DFT results

Crystal, Symmetry, Method, Pt-site bond length averaged over the 12 nearest neighbours [Å]
PtFe4Ni3, C2, r2SCAN, 2.593